| formula | symmetry | functional | elastic constant (C11) [GPa] | elastic constant (C12) [GPa] | elastic constant (C13) [GPa] | elastic constant (C22) [GPa] | elastic constant (C23) [GPa] | elastic constant (C33) [GPa] |
|---|---|---|---|---|---|---|---|---|
| InSb2Se | Cm, monoclinic | r2SCAN+rVV10 | 54.2 | 32.9 | 25.3 | 73.1 | 16.1 | 62.3 |